Calculated properties

We ran DFT-r2SCAN on La2CuSbS5 (Ima2) and found that its average Bader volume of La is 20.5 Å³, its average Bader volume of Cu is 12.8 Å³, its average Bader volume of Sb is 20.1 Å³ and its average Bader volume of S is 24.2 Å³. We ran DFT-r2SCAN on ordered Rb0.5Na0.5Hg2 (P6/mmm) and found that its average Bader volume of Rb is 30.4 Å³, its average Bader volume of Na is 10.4 Å³ and its average Bader volume of Hg is 35.7 Å³. When KAtF2 (R-3m) is calculated with DFT-r2SCAN, the average Bader volume of K is 21.2 Å³, the average Bader volume of At is 47.5 Å³ and the average Bader volume of F is 17.5 Å³. When C6H4Br2O (P21/c) is calculated with r2SCAN+rVV10, the average Bader volume of C is 10.3 Å³, the average Bader volume of H is 5.2 Å³, the average Bader volume of O is 15.0 Å³ and the average Bader volume of Br is 34.8 Å³. When Cs2BeCrS4 (Fddd) is calculated with r2SCAN+rVV10, the average Bader volume of Cs is 37.8 Å³, the average Bader volume of Be is 2.0 Å³, the average Bader volume of Cr is 10.3 Å³ and the average Bader volume of S is 34.4 Å³. We ran DFT-r2SCAN on NiPTe (Pmn21) and found that its average Bader volume of P is 18.4 Å³, its average Bader volume of Ni is 11.7 Å³ and its average Bader volume of Te is 24.1 Å³. We ran DFT-r2SCAN on Sc5IrPt2In2 (P4/mbm) and found that its average Bader volume of Sc is 11.6 Å³, its average Bader volume of Ir is 32.5 Å³, its average Bader volume of Pt is 27.7 Å³ and its average Bader volume of In is 29.6 Å³. When Dy3S2Cl5 (Pnma) is calculated with DFT-r2SCAN, the average Bader volume of Dy is 15.4 Å³, the average Bader volume of S is 26.2 Å³ and the average Bader volume of Cl is 26.9 Å³. We ran DFT-r2SCAN on K2Be2Si3O9 (P21/c) and found that its average Bader volume of K is 19.6 Å³, its average Bader volume of Be is 1.4 Å³, its average Bader volume of Si is 2.8 Å³ and its average Bader volume of O is 16.9 Å³. When ScZrS (P4/nmm) is calculated with DFT-r2SCAN, the average Bader volume of Sc is 11.9 Å³, the average Bader volume of Zr is 24.1 Å³ and the average Bader volume of S is 24.1 Å³. We ran r2SCAN+rVV10 on Rb6ZnS4 (P63mc) and found that its average Bader volume of Rb is 28.5 Å³, its average Bader volume of Zn is 13.7 Å³ and its average Bader volume of S is 37.9 Å³. We ran DFT-r2SCAN on Zn3MnS4 (Pmn21) and found that its average Bader volume of Zn is 13.2 Å³, its average Bader volume of Mn is 14.3 Å³ and its average Bader volume of S is 28.3 Å³. When Rb2Cu(CO3)2 (C2/m) is calculated with r2SCAN+U, the average Bader volume of Rb is 26.0 Å³, the average Bader volume of Cu is 13.4 Å³, the average Bader volume of C is 3.1 Å³ and the average Bader volume of O is 15.8 Å³. When HgNpGeI6 (P312) is calculated with r2SCAN+rVV10, the average Bader volume of Hg is 38.9 Å³, the average Bader volume of Np is 21.6 Å³, the average Bader volume of Ge is 19.2 Å³ and the average Bader volume of I is 49.9 Å³. When Ra2NpS6 (P42/nmc) is calculated with r2SCAN+rVV10, the average Bader volume of Ra is 29.6 Å³, the average Bader volume of Np is 18.5 Å³ and the average Bader volume of S is 27.5 Å³. When Ca3AgZn3 (C2/m) is calculated with DFT-r2SCAN, the average Bader volume of Ca is 16.3 Å³, the average Bader volume of Ag is 28.7 Å³ and the average Bader volume of Zn is 31.0 Å³. We ran DFT-r2SCAN on LaRh4Cu (P-6m2) and found that its average Bader volume of La is 19.9 Å³, its average Bader volume of Rh is 17.3 Å³ and its average Bader volume of Cu is 12.4 Å³. We ran r2SCAN+rVV10 on UHBr6 (P-1) and found that its average Bader volume of U is 18.8 Å³, its average Bader volume of H is 3.7 Å³ and its average Bader volume of Br is 37.0 Å³. We ran DFT-r2SCAN on K3PaV2O8 (C2/m) and found that its average Bader volume of K is 19.6 Å³, its average Bader volume of Pa is 15.8 Å³, its average Bader volume of V is 8.7 Å³ and its average Bader volume of O is 17.5 Å³. When La6P2Se3S (C2/m) is calculated with r2SCAN+rVV10, the average Bader volume of La is 22.9 Å³, the average Bader volume of P is 31.7 Å³, the average Bader volume of Se is 33.3 Å³ and the average Bader volume of S is 29.0 Å³. We ran DFT-r2SCAN on La2Zn3Ge6 (Cmcm) and found that its average Bader volume of La is 22.1 Å³, its average Bader volume of Zn is 15.4 Å³ and its average Bader volume of Ge is 22.3 Å³. When Mn3Pd2Pt3 (Cmmm) is calculated with DFT-r2SCAN, the average Bader volume of Mn is 10.5 Å³, the average Bader volume of Pd is 15.9 Å³ and the average Bader volume of Pt is 18.5 Å³. When BaSrPdO3 (C2/m) is calculated with DFT-r2SCAN, the average Bader volume of Ba is 23.0 Å³, the average Bader volume of Sr is 16.5 Å³, the average Bader volume of Pd is 16.7 Å³ and the average Bader volume of O is 13.8 Å³. When Sr2InO3Br (P4/nmm) is calculated with r2SCAN+rVV10, the average Bader volume of Sr is 17.6 Å³, the average Bader volume of In is 11.7 Å³, the average Bader volume of O is 15.4 Å³ and the average Bader volume of Br is 33.4 Å³. When Ho2MgGe2 (P4/mbm) is calculated with DFT-r2SCAN, the average Bader volume of Ho is 18.4 Å³, the average Bader volume of Mg is 11.9 Å³ and the average Bader volume of Ge is 30.3 Å³. When TlFePuO6 (C2/c) is calculated with r2SCAN+U, the average Bader volume of Tl is 16.6 Å³, the average Bader volume of Fe is 7.7 Å³, the average Bader volume of Pu is 14.0 Å³ and the average Bader volume of O is 13.6 Å³. We ran r2SCAN+rVV10 on C26H20N2S6 (P-1) and found that its average Bader volume of C is 9.9 Å³, its average Bader volume of H is 6.7 Å³, its average Bader volume of N is 10.4 Å³ and its average Bader volume of S is 27.4 Å³. We ran DFT-r2SCAN on CaPa2MoO8 (Cmmm) and found that its average Bader volume of Ca is 12.0 Å³, its average Bader volume of Pa is 16.1 Å³, its average Bader volume of Mo is 10.9 Å³ and its average Bader volume of O is 14.5 Å³. We ran DFT-r2SCAN on ZrNi4Al3 (R-3m) and found that its average Bader volume of Zr is 13.8 Å³, its average Bader volume of Ni is 18.1 Å³ and its average Bader volume of Al is 6.3 Å³. When TiTaFe2 (P4/mmm) is calculated with DFT-r2SCAN, the average Bader volume of Ti is 9.8 Å³, the average Bader volume of Ta is 14.9 Å³ and the average Bader volume of Fe is 15.2 Å³. We ran DFT-r2SCAN on LaO(NO3) (Pmmn) and found that its average Bader volume of La is 18.4 Å³, its average Bader volume of N is 6.0 Å³ and its average Bader volume of O is 13.2 Å³. We ran DFT-r2SCAN on KVO2(HPO4) (Pbca) and found that its average Bader volume of K is 19.9 Å³, its average Bader volume of V is 6.9 Å³, its average Bader volume of H is 1.3 Å³, its average Bader volume of P is 2.8 Å³ and its average Bader volume of O is 16.5 Å³.